Simulation summary

formula & symmetry & functional & atomic volume [Å3/atom] \\
\hline
BaFeSi3O9 & No. 40 & r2SCAN+U & 13.2 \\